| compound | symmetry | theory | result |
|---|---|---|---|
| AuIn6Bi2 | P2/m | r2SCAN+rVV10 | energy above hull (E_hull) 73 meV/atom; atomization energy per atom 2.80 eV per atom; N(E_F) 0.36 per eV per atom; γ_band 7.74 mJ/(mol K²); ρ 8.42 g cm⁻³; DFT+SOC formation energy -0.043 eV per atom |
| AlGaCuV | Pmmm, No. 47 | r2SCAN meta-GGA | energy above hull (E_hull) 25 meV/atom; atomization energy per atom 4.01 eV per atom; N(E_F) 0.29 per eV per atom; γ_band 2.72 mJ/(mol K²); ρ 6.57 g cm⁻³ |
| Al4GaAu3Sr2 | P-4m2, No. 115 | r2SCAN meta-GGA | energy above hull (E_hull) 7 meV/atom; atomization energy per atom 3.75 eV per atom; N(E_F) 0.42 per eV per atom; γ_band 10.0 mJ/(mol K²); ρ 7.41 g cm⁻³; DFT+SOC formation energy -0.662 eV per atom |
| NiTaSe3 | P21/m, No. 11 | r2SCAN+rVV10 | energy above hull (E_hull) 106 meV/atom; atomization energy per atom 4.91 eV per atom; N(E_F) 0.40 per eV per atom; γ_band 4.75 mJ/(mol K²); ρ 7.37 g cm⁻³; DFT+SOC formation energy -0.633 eV per atom |
| PuSbOSe2 | P4/nmm | r2SCAN+rVV10 | energy above hull (E_hull) 6 meV/atom; atomization energy per atom 4.63 eV per atom; N(E_F) 0.60 per eV per atom; γ_band 7.05 mJ/(mol K²); ρ 8.03 g cm⁻³; DFT+SOC formation energy -1.680 eV per atom |
| Ag2La6ON | P21/c, No. 14 | r2SCAN+rVV10 | energy above hull (E_hull) 13 meV/atom; atomization energy per atom 5.00 eV per atom; N(E_F) 0.68 per eV per atom; γ_band 16.1 mJ/(mol K²); ρ 7.01 g cm⁻³ |
| Au6Pd5Ti | Cmmm, No. 65 | r2SCAN meta-GGA | energy above hull (E_hull) 48 meV/atom; atomization energy per atom 4.05 eV per atom; N(E_F) 0.45 per eV per atom; γ_band 12.6 mJ/(mol K²); ρ 15.12 g cm⁻³; DFT+SOC formation energy -0.261 eV per atom |
| AlIrSc | Pnma, No. 62 | r2SCAN meta-GGA | energy above hull (E_hull) 21 meV/atom; atomization energy per atom 5.95 eV per atom; N(E_F) 0.54 per eV per atom; γ_band 3.81 mJ/(mol K²); ρ 8.58 g cm⁻³; DFT+SOC formation energy -1.027 eV per atom |
| GaScY2 | P4/mmm, No. 123 | r2SCAN meta-GGA | energy above hull (E_hull) 122 meV/atom; atomization energy per atom 4.09 eV per atom; N(E_F) 0.56 per eV per atom; γ_band 5.24 mJ/(mol K²); ρ 4.61 g cm⁻³ |
| Y5ScIn3 | P-62m | r2SCAN meta-GGA | energy above hull (E_hull) 11 meV/atom; atomization energy per atom 4.02 eV per atom; N(E_F) 0.49 per eV per atom; γ_band 10.44 mJ/(mol K²); ρ 5.57 g cm⁻³ |
| Ni12CaP6 | R-3m, No. 166 | r2SCAN meta-GGA | energy above hull (E_hull) 98 meV/atom; atomization energy per atom 4.64 eV per atom; N(E_F) 0.61 per eV per atom; γ_band 27.4 mJ/(mol K²); ρ 6.48 g cm⁻³ |
| La3Mg2Ga | P-3m1 | r2SCAN meta-GGA | energy above hull (E_hull) 43 meV/atom; atomization energy per atom 3.29 eV per atom; N(E_F) 1.00 per eV per atom; γ_band 14.10 mJ/(mol K²); ρ 5.01 g cm⁻³ |
| LiRh3Sn5 | Pbcm | r2SCAN meta-GGA | energy above hull (E_hull) 0.0 meV/atom; atomization energy per atom 4.27 eV per atom; N(E_F) 0.28 per eV per atom; γ_band 5.94 mJ/(mol K²); ρ 8.83 g cm⁻³; DFT+SOC formation energy -0.466 eV per atom |
| Ca2Mg | I4/mmm | r2SCAN meta-GGA | energy above hull (E_hull) 17 meV/atom; atomization energy per atom 2.01 eV per atom; N(E_F) 0.94 per eV per atom; γ_band 6.63 mJ/(mol K²); ρ 1.63 g cm⁻³ |
| BaCu8P4 | I4/m | r2SCAN meta-GGA | energy above hull (E_hull) 0.0 meV/atom; atomization energy per atom 3.95 eV per atom; N(E_F) 0.29 per eV per atom; γ_band 9.0 mJ/(mol K²); ρ 6.48 g cm⁻³ |
| Ru3ZrC | Pm-3m, No. 221 | r2SCAN meta-GGA | energy above hull (E_hull) 30 meV/atom; atomization energy per atom 6.81 eV per atom; N(E_F) 0.27 per eV per atom; γ_band 3.25 mJ/(mol K²); ρ 9.99 g cm⁻³ |
| Ba4P | Cm, No. 8 | r2SCAN+rVV10 | energy above hull (E_hull) 38 meV/atom; atomization energy per atom 3.09 eV per atom; N(E_F) 0.58 per eV per atom; γ_band 6.80 mJ/(mol K²); ρ 3.95 g cm⁻³ |
| Ga9Pt3Y2 | C2/c, No. 15 | r2SCAN meta-GGA | energy above hull (E_hull) 36 meV/atom; atomization energy per atom 4.34 eV per atom; N(E_F) 0.44 per eV per atom; γ_band 14.4 mJ/(mol K²); ρ 9.67 g cm⁻³; DFT+SOC formation energy -0.702 eV per atom |
| Pt4PdSc5 | P4/mmm, No. 123 | r2SCAN meta-GGA | energy above hull (E_hull) 16 meV/atom; atomization energy per atom 5.93 eV per atom; N(E_F) 0.54 per eV per atom; γ_band 12.8 mJ/(mol K²); ρ 10.4 g cm⁻³; DFT+SOC formation energy -1.210 eV per atom |
| Fe8TiHf3 | R3m, No. 160 | r2SCAN meta-GGA | energy above hull (E_hull) 1 meV/atom; atomization energy per atom 5.34 eV per atom; N(E_F) 0.53 per eV per atom; γ_band 14.9 mJ/(mol K²); ρ 10.04 g cm⁻³; DFT+SOC formation energy -0.250 eV per atom |
| Au4Cu2Ca3 | C2/m, No. 12 | r2SCAN meta-GGA | energy above hull (E_hull) 45 meV/atom; atomization energy per atom 3.68 eV per atom; N(E_F) 0.33 per eV per atom; γ_band 7.11 mJ/(mol K²); ρ 9.01 g cm⁻³; DFT+SOC formation energy -0.600 eV per atom |
| IrNb3S6 | P6322 | r2SCAN meta-GGA | energy above hull (E_hull) 29 meV/atom; atomization energy per atom 5.54 eV per atom; N(E_F) 0.24 per eV per atom; γ_band 5.7 mJ/(mol K²); ρ 6.35 g cm⁻³; DFT+SOC formation energy -1.124 eV per atom |
| Sn2NbSc3C2 | P3m1, No. 156 | r2SCAN meta-GGA | energy above hull (E_hull) 37 meV/atom; atomization energy per atom 5.76 eV per atom; N(E_F) 0.59 per eV per atom; γ_band 11.04 mJ/(mol K²); ρ 5.83 g cm⁻³; DFT+SOC formation energy -0.723 eV per atom |
| PdMgSrGe2 | I-4m2, No. 119 | r2SCAN meta-GGA | energy above hull (E_hull) 14 meV/atom; atomization energy per atom 3.71 eV per atom; N(E_F) 0.30 per eV per atom; γ_band 3.55 mJ/(mol K²); ρ 5.81 g cm⁻³ |